Calculated properties

At the DFT (r2SCAN) level, orthorhombic Ni3Sn intermetallic [Pmmn, No. 59] shows a mean atoms-in-molecules (AIM) charge on Ni of -0.18 e and a mean atoms-in-molecules (AIM) charge on Sn of 0.53 e.

At the r²SCAN + SOC level, C10H10N4NiS4 [C2/c] shows a spin-orbit-induced spin splitting in the valence band of 0.00 meV, a linear spin-splitting coefficient for holes of 0.00 eV Å, a CB spin splitting of 0.00 meV and a spin-splitting coefficient α for conduction electrons of 0.00 eV Å.

According to DFT (r2SCAN), hexagonal niobium chromium silicide (Nb2Cr3Si) [P6_3/mmc, No. 194] has a rigidity modulus of 128 GPa, an E-modulus of 325 GPa, a Poisson ratio (ν) of 0.27, a crystal density of 7.48 g/cm³, a hydrostatic bulk modulus of 240 GPa and an A_U of 0.02.

At the DFT (r2SCAN) level, orthorhombic Bi3NaO4I2 [Amm2, No. 38] shows an E above hull of 0.0 meV/atom, an energy of cohesion of 3.49 eV atom⁻¹, a crystal density of 7.45 g/cm³ and a formation energy per atom including spin-orbit coupling of -1.170 eV atom⁻¹.

According to DFT (r2SCAN), monoclinic Ag3Al5 intermetallic [Cm, No. 8] has a second-order elastic constant C44 of 41.8 GPa, a second-order elastic constant C55 of 50.7 GPa, a second-order elastic constant C66 of 53.7 GPa, a second-order elastic constant C15 of -6.1 GPa, a second-order elastic constant C25 of -1.5 GPa and a second-order elastic constant C35 of 12.6 GPa.

According to r²SCAN+rVV10, TiNbTe4 [C2/m] has a mean Ti Bader volume of 10.9 Å3, a mean Nb Bader volume of 15.5 Å3 and a mean Te Bader volume of 34.2 Å3.

At the DFT (r2SCAN) level, monoclinic Ge2BiSbTe5 [Cm, No. 8] (remark: without LO-TO splitting) shows a maximum zone-center phonon frequency (no LO-TO splitting) of 177 cm^-1.

At the DFT (r2SCAN) level, Chevrel-phase Mo3Se4 shows a crystal density of 6.44 g/cm³, a signed distance to the hull of all other phases (positive above) of 38 meV/atom, an energy of cohesion of 4.46 eV atom⁻¹ and an electronic density of states at the Fermi level N(E_F) of 0.49 per eV per atom. Experimentally, it has a density of 6.81 g/cm³ (rhombohedral Chevrel phase).